First-principles data

* MgGeN2 [I-42d, No. 122]: TASK calculated TASK band gap indirectness (E_dir − Eg) 0.00 eV
* C16H21AlClN [P-1, No. 2]: r2SCAN+rVV10 electron effective mass at 8° from [10−1] 4.1 m0, me* at 14° from the (010) plane normal 5.0 m0, electron effective mass at 14° from [101] 7.8 m0